| Compound | Symmetry | Method | Colour CIELAB (L*) | Colour CIELAB (a*) | Colour CIELAB (b*) | Colour CIELAB (C*) |
|---|---|---|---|---|---|---|
| CaIrAs | P213 | r2SCAN | 78 | -7 | 4 | 8 |